barium cyanamide (space group R-3m) (ε_biax = -0.5% in the (0001) plane) was studied in PET-OMat-S (machine-learned potential), where its average volume per atom equals 21.0 Å³ per atom.
Within r²SCAN+U, Li6FeO6 (space group R-3) is found to have a magnetic moment at the Fe site of 2.64 μB and a magnetic moment at the O site of 0.16 μB.